YbAgO2 in R-3m by r2SCAN -> constant-volume heat capacity (Cv, 50 K) 26.8 J/(mol K), constant-volume heat capacity (Cv, 100 K) 45.6 J/(mol K), constant-volume heat capacity (Cv, 200 K) 70.8 J/(mol K), constant-volume heat capacity (Cv, 298 K) 83.6 J/(mol K), constant-volume heat capacity (Cv, 600 K) 95.2 J/(mol K), constant-volume heat capacity (Cv, 1000 K) 98.0 J/(mol K)